First-principles data

According to r²SCAN, LaAu4Al8Si [P4mm] has a density of states at the Fermi level of 0.27 per eV per atom.
At the r²SCAN level, CoIr5 [C2/m] shows a density of states at the Fermi level of 0.89 per eV per atom.
At the r²SCAN level, Pt5TlSi [P4/mmm] shows a density of states at the Fermi level of 0.43 per eV per atom.
At the r²SCAN level, Mn12Rh4N [P2/m] shows a density of states at the Fermi level of 0.44 per eV per atom.